We ran HSE06 on clausthalite (PbSe) and found that its HSE06 minimum same-k energy spacing from the lowest conduction band to the next near the conduction band minimum (up to 5 eV) is 1.57 eV.